DFT results

With HSE06 + spin-orbit coupling, we obtain for n-type conduction in SiP (R-3m, rhombohedral) a 900 K Seebeck coefficient when doped to 1e+18 carriers per cubic centimeter of -696 μV K⁻¹, a 900 K Seebeck coefficient when doped to 1e+19 carriers per cubic centimeter of -525 μV K⁻¹, a 900 K Seebeck coefficient when doped to 1e+20 carriers per cubic centimeter of -330 μV K⁻¹ and a 900 K Seebeck coefficient when doped to 1e+21 carriers per cubic centimeter of -153 μV K⁻¹.

Calculations on n-type conduction in SrTiF6 (Fm-3m, cubic) with HSE06 + spin-orbit coupling (remark: The electrons are so heavy that they may hop rather than move in bands, which the calculation assumes) yield a 900 K Seebeck coefficient when doped to 1e+18 carriers per cubic centimeter of -880 μV K⁻¹, a 900 K Seebeck coefficient when doped to 1e+19 carriers per cubic centimeter of -682 μV K⁻¹, a 900 K Seebeck coefficient when doped to 1e+20 carriers per cubic centimeter of -483 μV K⁻¹ and a 900 K Seebeck coefficient when doped to 1e+21 carriers per cubic centimeter of -283 μV K⁻¹.